Calculated properties

r²SCAN+U gives LTT Nd₂NiO₄ (remark: without LO-TO splitting) a highest Γ-point phonon frequency of 705 cm⁻¹. r2SCAN meta-GGA predicts that trigonal ZnCrTeO₆ in P3̄1c, #163 (remark: without LO-TO splitting) has a highest Γ-point phonon frequency of 730 cm⁻¹. GGA-PBEsol gives tetragonal Rh₃Ni₃Cu₂Al₈ in P4/mmm, #123 (remark: without LO-TO splitting) a highest Γ-point phonon frequency of 387 cm⁻¹. r²SCAN+U gives monoclinic Nd₂CoPtO₆ in P2₁/c, #14 (remark: without LO-TO splitting) a highest Γ-point phonon frequency of 618 cm⁻¹. GGA-PBEsol gives monoclinic Sc₄Se₃STe₂ in C2, #5 (ε_biax = -2% in the (010) plane) (remark: without LO-TO splitting) a highest Γ-point phonon frequency of 317 cm⁻¹. PET-MAD-S 1.6 (machine-learned potential) predicts that rhombohedral Ga₅P₂Sb₃ in R3m, #160 (remark: without LO-TO splitting) has a highest Γ-point phonon frequency of 358 cm⁻¹. r2SCAN meta-GGA predicts that monoclinic BaHfGe₂O₇ in C2, #5 (remark: without LO-TO splitting) has a highest Γ-point phonon frequency of 872 cm⁻¹. PET-OMat-S (machine-learned potential) predicts that tetragonal PbSnSTe in I4̄m2, #119 (remark: without LO-TO splitting) has a highest Γ-point phonon frequency of 188 cm⁻¹.